Simulation summary

formula, symmetry, method, bandgap pressure coefficient α_P [meV/GPa], computed volume deformation potential of the band gap a_V [eV], computed logarithmic volume derivative of the minimum direct bandgap [eV], inverse volume compressibility [GPa]
C5H10Ag2N4S2, "P2/c, No. 13", r2SCAN+rVV10, 126, -1.93, -0.24, 15.3